MoWN2 (P-6m2, hexagonal)
functional: r²SCAN
volume of the conventional unit cell (12 atoms): 122.3 Å³
volume per atom: 10.19 Å³

NiPd5Sn8 (P1, triclinic)
functional: r²SCAN
volume of the conventional unit cell (14 atoms): 281.9 Å³
volume per atom: 20.14 Å³

Mn5P3 (Imm2, orthorhombic)
functional: r²SCAN
volume of the conventional unit cell: 269.1 Å³
number of formula units Z: 2
volume per atom: 16.82 Å³

ZrTiSi2 (P21/m, monoclinic)
functional: GGA-PBE
volume of the conventional unit cell: 131.3 Å³
number of formula units Z: 2

NdOs4P12 (Im-3, cubic)
functional: r²SCAN
volume of the conventional unit cell (34 atoms): 531.4 Å³
volume per atom: 15.63 Å³

Cs2CdGeTe4 (Fddd, orthorhombic)
functional: r²SCAN+rVV10
volume of the conventional unit cell (64 atoms): 2696 Å³

Lu3CdC2 (P63/mmc, hexagonal)
functional: r²SCAN
volume of the conventional unit cell (12 atoms): 232.4 Å³
volume per atom: 19.37 Å³

MgAu2 (I4/mmm, tetragonal)
functional: r²SCAN
volume of the conventional unit cell (6 atoms): 105.4 Å³
volume per atom: 17.57 Å³

CuHg2GaS4 (I-42m, tetragonal)
functional: GAM
volume of the conventional unit cell: 381.5 Å³
number of formula units Z: 2
volume per atom: 23.84 Å³

YLuO3 (P63/mmc, hexagonal)
functional: GGA-PBEsol
volume of the conventional unit cell: 144.5 Å³
number of atoms in the cell: 10

MnFeNi6 (P4/mmm)
functional: MEAM (force field)
volume of the conventional unit cell (16 atoms): 180.2 Å³

Na4LiF5 (R-3m, rhombohedral)
functional: GGA-PBE
volume of the conventional unit cell (hexagonal axes): 361.8 Å³
number of formula units Z: 3